{"compound": "TlSe-type InGaTe2", "space_group": "I4/mcm", "method": "r2SCAN+rVV10", "absorption of a small sphere in water (400 to 700 nm) [μm²/μm³]": 6.1, "absorption of a small sphere in water (700 to 1350 nm) [μm²/μm³]": 1.0}
{"compound": "YPd2Zn", "space_group": "Pmma", "method": "PBEsol", "volume [Å³/atom]": 18.3}
{"compound": "F6GaK2Sc", "space_group": "Fm-3m", "method": "r2SCAN", "nearest neighbours (Sc–F) [Å]": 2.01, "nearest neighbours (Ga–F) [Å]": 2.43, "nearest neighbours (K–F) [Å]": 3.14}
{"compound": "Cu6NiSr2Zn", "space_group": "C2/m", "method": "r2SCAN", "unscreened plasma energy of free electrons [eV]": 3.53, "least unscreened plasma energy over polarisations [eV]": 2.85, "lowest plasmon [eV]": 9.42, "plasmonic quality −ε1/ε2 at 633 nm": 0.40, "sunlight absorbed by an opaque piece [%]": 36, "daylight through a 10 nm film [%]": 29}